DFT results

r2SCAN+rVV10 run on ScRhBi [F-43m] finished: density = 9.10 g/cm³, energy above competing phases = -46 meV/atom, cohesive energy = 4.98 eV/atom, states at Fermi level = 0.85 per eV per atom
r2SCAN run on CaAlH8B [P-42m, tetragonal] finished: density = 1.05 g/cm³, energy above competing phases = 60 meV/atom, cohesive energy = 3.05 eV/atom
r2SCAN run on Pd5Th [P-62m, hexagonal] finished: density = 12.14 g/cm³, energy above competing phases = 10 meV/atom, cohesive energy = 5.10 eV/atom, states at Fermi level = 0.27 per eV per atom
r2SCAN+rVV10 run on Ca2As [I4/mmm] finished: density = 3.19 g/cm³, energy above competing phases = 47 meV/atom, cohesive energy = 3.63 eV/atom, states at Fermi level = 0.20 per eV per atom
r2SCAN+rVV10 run on InAuS2 [R-3m, rhombohedral] finished: density = 6.67 g/cm³, energy above competing phases = -5 meV/atom, cohesive energy = 3.66 eV/atom
r2SCAN run on Sn3Na4S8 [C2/c, monoclinic] finished: density = 3.19 g/cm³, energy above competing phases = 28 meV/atom, cohesive energy = 3.41 eV/atom; vs measured: density = 3.23 g/cm³ (monoclinic)
r2SCAN+rVV10 run on 1T-SnSe2 [P-3m1, trigonal] finished: density = 5.82 g/cm³, energy above competing phases = -67 meV/atom, cohesive energy = 3.40 eV/atom; vs measured: density = 6.01 g/cm³ (trigonal), cohesive energy = 3.03 eV per atom (heats of formation)
r2SCAN run on Fe2N2H6S3 [Cm, monoclinic] finished: density = 2.02 g/cm³, energy above competing phases = 26 meV/atom, cohesive energy = 3.62 eV/atom
r2SCAN run on Pd2B [I41/amd, tetragonal] finished: density = 9.39 g/cm³, energy above competing phases = 158 meV/atom, cohesive energy = 4.92 eV/atom, states at Fermi level = 0.31 per eV per atom; vs measured: Pd2B (orthorhombic, Pnnm): density = 9.93 g/cm³ (theoretical density)
r2SCAN run on Bi3NiZr3Hf2 [P63/mcm, hexagonal] finished: density = 11.27 g/cm³, cohesive energy = 4.99 eV/atom, states at Fermi level = 0.611 per eV per atom
r2SCAN run on Nb2Te [P4/nmm, tetragonal] finished: density = 7.80 g/cm³, energy above competing phases = 6 meV/atom, cohesive energy = 5.38 eV/atom, states at Fermi level = 0.77 per eV per atom
r2SCAN run on gray tin (Sn), (001) in-plane biaxial strain of -3% finished: density = 5.755 g/cm³, mean distance to the nearest neighbour = 2.815 Å, shortest distance from Sn to its first shell of neighbours = 2.815 Å, longest distance from Sn to its first shell of neighbours = 2.815 Å, strain normal to the (001) plane = 2.784 %; vs measured: unstrained Sn (α, Fd-3m): density = 5.85 g/cm³